Compound & Functional & Spin-orbit-induced spin splitting in the valence band [meV] & Conduction-band spin splitting [meV] \\
\hline
langasite-type SNGS & r2SCAN + spin-orbit coupling & 12 & 0.00 \\